First-principles data

r2SCAN+rVV10 gives In<sub>5</sub>Se<sub>6</sub> (space group C2/m) a volume of the unit cell of 553.1 Å³ and a number of atoms in the cell of 22.
DFT (LDA) predicts that SrCuSb (space group P-6m2) has a volume of the unit cell of 73.63 Å³, a number of atoms in the cell of 3 and a volume per atom of 24.54 Å³.
r2SCAN+D4 gives CuP2 (space group P21/c) a volume of the unit cell of 189.0 Å³ and a number of formula units Z of 4.
MACE-MPA-0 (machine-learned potential) gives NiSi (space group Pmmn) (remark: doubtful: it relaxed to a cell whose proportions differ from the given one's by over 8%) a volume of the unit cell of 46.13 Å³, a number of formula units Z of 2 and a volume per atom of 11.53 Å³.